Calculations on D019 Fe3Ge (P6_3/mmc) with PBEsol+DMFT yield an electronic heat capacity coefficient γ of 95.60 mJ/(mol K²).
With r²SCAN, we obtain for the Mg-Ag-In compound Mg6Ag5In (Immm) an energy above hull of 4 meV/atom, a cohesive energy of 2.45 eV/atom, a states at Fermi level of 0.25 per eV per atom, an unenhanced Sommerfeld coefficient of 7.1 mJ/(mol K²) and a density of 5.93 g/cm³.
Calculations on Pa2CrCo3P4 (P-4m2) with r²SCAN yield an energy above hull of 35 meV/atom, a cohesive energy of 5.32 eV/atom, a states at Fermi level of 0.37 per eV per atom, an unenhanced Sommerfeld coefficient of 8.8 mJ/(mol K²), a density of 9.69 g/cm³ and a formation energy with spin-orbit coupling of -0.933 eV/atom.
With r²SCAN, we obtain for the La-Zr-In compound LaZrIn2 (P4/mmm) an energy above hull of 77 meV/atom, a cohesive energy of 4.08 eV/atom, a states at Fermi level of 0.77 per eV per atom, an unenhanced Sommerfeld coefficient of 7.28 mJ/(mol K²) and a density of 7.51 g/cm³.